First-principles data

Q: What does PBEsol give for tetragonal Mg2ScZn in P4mm?
A: The bulk modulus is 51 GPa.

Task: estimate the r2SCAN+rVV10 result for tetragonal ordered Mg0.5Cd0.5GeAs2 in I-4.
Answer: bulk modulus 63 GPa

Task: estimate the r2SCAN result for hexagonal Fe6Ge2Si in P-62m.
Answer: bulk modulus 175 GPa

Q: What does r2SCAN give for monoclinic Co7Ge3 in C2/m?
A: The bulk modulus is 191 GPa.